compound	symmetry	functional	remark	result
Sc4Ga3N7	R3m, rhombohedral	hybrid DFT (HSE06)	-	volume of the conventional unit cell (hexagonal axes, 42 atoms) 438.9 Å³
Rb2LiCrI6	P-3m1, trigonal	hybrid DFT (HSE06)	-	volume of the unit cell (10 atoms) 403.4 Å³
Mo4OsSi3	I4/mcm, tetragonal	DFT (r2SCAN)	-	volume of the unit cell 449.9 Å³; number of formula units Z 4; volume per atom 14.06 Å³
TaNi4	R-3m	hybrid DFT (HSE06)	doubtful	volume of the unit cell (hexagonal axes) 194.8 Å³; number of formula units Z 3; volume per atom 12.99 Å³
RuCoAl2	P4/mmm	DFT (LDA)	-	unit-cell volume (4 atoms) 48.09 Å³; volume per atom 12.02 Å³
LaIn2Ge2	P-3m1	DFT-PBEsol	-	unit cell volume 126.5 Å³; number of formula units Z 1
Cs2In7Sb	P4mm	r²SCAN+rVV10	-	unit-cell volume (Z = 1) 323.4 Å³; volume per atom 32.34 Å³
Cs7LiPt4Br8Cl16	Cm, monoclinic	HSEsol	-	unit cell volume (72 atoms) 2210 Å³; volume per atom 30.70 Å³